Simulation summary

Formula  Space group  Theory  Result  lab value
tetragonal ScAuBa2O4  P4/mmm  a learned potential, harmonic, on a structure that the potential relaxed and DFT didn't  ratio of the lowest phonon gap's upper edge to its lower (1 if there is no gap) by a learned potential 1.15; zero-point energy by a learned potential 48.9 meV per atom; vibrational entropy at 298 K by a learned potential 227.2 J/(mol K)  -
β-TiBa2O4  -  DFT-r2SCAN  isochoric heat capacity (50 K) 42.7 J/(mol K); isochoric heat capacity (100 K) 84.7 J/(mol K); isochoric heat capacity (200 K) 124.6 J/(mol K); isochoric heat capacity (298 K) 143.5 J/(mol K); isochoric heat capacity (600 K) 164.5 J/(mol K); isochoric heat capacity (1000 K) 170.8 J/(mol K)  heat capacity = 145.59 J/(mol K) (298 K)